{"formula": "Zr3Nb2C5", "sg": "I4/mmm", "xc": "PET-MAD-S 1.6 (machine-learned potential)", "unit cell volume [Å³]": 245.2, "number of atoms in the cell": 20}
{"formula": "AgSi2P3", "sg": "Cm", "xc": "SevenNet-l3i5 (machine-learned potential)", "volume of the unit cell (12 atoms) [Å³]": 232.2, "volume per atom [Å³]": 19.35}
{"formula": "NiAs-type scandium monotelluride", "xc": "MS-B86bl", "unit cell volume (4 atoms) [Å³]": 103.4}
{"formula": "NiAs-type PtSn", "xc": "PET-OMat-S (machine-learned potential)", "unit cell volume (Z = 2) [Å³]": 83.21, "volume per atom [Å³]": 20.80}
{"formula": "Hf4Nb3H", "sg": "I-4m2", "xc": "r2SCAN", "cell volume V [Å³]": 293.1, "number of formula units Z": 2, "volume per atom [Å³]": 18.32}
{"formula": "Sr3Ga2O6", "sg": "I4/mmm", "xc": "r²SCAN+rVV10", "unit cell volume [Å³]": 296.0, "number of formula units Z": 2}
{"formula": "Ba3Cr2O8 (barium chromate(V))", "sg": "R-3m", "xc": "LDA", "unit cell volume (hexagonal axes) [Å³]": 576.6, "number of formula units Z": 3, "volume per atom [Å³]": 14.78}
{"formula": "Rb2K2Mg2SnSi", "sg": "Amm2", "xc": "PBEsol", "unit cell volume [Å³]": 601.8, "number of atoms in the cell": 16}
{"formula": "NaI", "sg": "Fm-3m", "xc": "PBEsol", "unit-cell volume (8 atoms) [Å³]": 263.1}
{"formula": "LiRbS", "sg": "P4_2/mmc", "xc": "PBEsol+D3", "cell volume (6 atoms) [Å³]": 171.6}
{"formula": "CuIn3Te5", "sg": "P1", "xc": "r²SCAN+rVV10", "unit-cell volume [Å³]": 297.5, "number of formula units Z": 1}
{"formula": "Hf4S5", "sg": "Pca2_1", "xc": "r²SCAN+rVV10", "cell volume (36 atoms) [Å³]": 656.3}
{"formula": "Ta2V4N3", "sg": "C2/m", "xc": "LDA", "volume of the conventional unit cell [Å³]": 198.4, "number of formula units Z": 2}
{"formula": "Hf2ZrSe6", "sg": "P-3m1", "xc": "r²SCAN+D4", "cell volume [Å³]": 232.5, "number of atoms in the cell": 9, "volume per atom [Å³]": 25.83}
{"formula": "La6Cu5Sb8", "sg": "I-4", "xc": "PBEsol", "unit cell volume (Z = 2) [Å³]": 916.9, "volume per atom [Å³]": 24.13}
{"formula": "KLiSe", "sg": "Pnma", "xc": "r²SCAN+rVV10", "unit cell volume (Z = 4) [Å³]": 279.2, "volume per atom [Å³]": 23.27}
{"formula": "Y12Ta2WTcO28", "sg": "P2", "xc": "r2SCAN", "cell volume V [Å³]": 581.2, "number of atoms in the cell": 44, "volume per atom [Å³]": 13.21}
{"formula": "Ti2GeWC4", "sg": "Cm", "xc": "PET-MAD-S 1.6 (machine-learned potential)", "unit cell volume (Z = 2) [Å³]": 204.8}
{"formula": "Rb2InH5", "sg": "P4/mmm", "xc": "r2SCAN", "unit cell volume [Å³]": 156.1, "number of formula units Z": 1}
{"formula": "La3YPtCu3", "sg": "Pmm2", "xc": "r2SCAN", "unit cell volume [Å³]": 194.6, "number of atoms in the cell": 8}
{"formula": "NaLiTe2", "sg": "P6_3/mmc", "xc": "PBE", "unit-cell volume [Å³]": 230.3, "number of formula units Z": 2}
{"formula": "HfTa5C3Ge3", "sg": "P3m1", "xc": "PBEsol", "volume of the conventional unit cell (12 atoms) [Å³]": 202.2}
{"formula": "Pd2AsI2", "sg": "R3m", "xc": "PBE", "unit cell volume (hexagonal axes) [Å³]": 401.8, "number of formula units Z": 3}
{"formula": "InSb3STe5", "sg": "Cm", "xc": "r²SCAN+rVV10", "conventional cell volume [Å³]": 625.1, "number of atoms in the cell": 20, "volume per atom [Å³]": 31.25}